First-principles data

Formula	Symmetry	Case	Method	Remark	Result
BaSbO(BO3)	Pnma	Be substitutional on B, at the defect's most favorable μ limit	r²SCAN with HSE06 band edges	-	defect formation energy ΔHD,q (q = +1, EF = EV) 0.60 eV; defect formation energy ΔHD,q (q = 0, EF = EV) 1.66 eV; defect formation energy ΔHD,q (q = -1, EF = EV) 3.25 eV
TaC(100) contact to MgCl2(0001)	-	-	r²SCAN+rVV10 with HSE06 band edges	this method failed a lab check: a barrier's change between two metals on one substrate	Schottky barrier to the conduction band 1.06 eV; Schottky barrier to the valence band 5.94 eV